{"formula": "2D heterostructure ZrSSe/GaTe", "xc": "r2SCAN+rVV10 with HSE06 band edges", "remark": "this method failed a lab check: barrier for holes", "hole barrier from GaTe into ZrSSe [eV]": 0.585}
{"formula": "MoTeS on ZrS2", "xc": "r2SCAN+rVV10 with HSE06 band edges", "remark": "this method failed a lab check: barrier for holes", "hole barrier from ZrS2 into MoTeS [eV]": -0.734}
{"formula": "2D heterostructure PtSe2/MoTeS", "xc": "r2SCAN+rVV10 with HSE06 band edges", "remark": "this method failed a lab check: barrier for holes", "hole barrier from MoTeS into PtSe2 [eV]": -0.337}
{"formula": "2D heterostructure CdPSe3/ZrNI", "xc": "r2SCAN+rVV10 with HSE06 band edges", "remark": "this method failed a lab check: barrier for holes", "hole barrier from ZrNI into CdPSe3 [eV]": 0.856}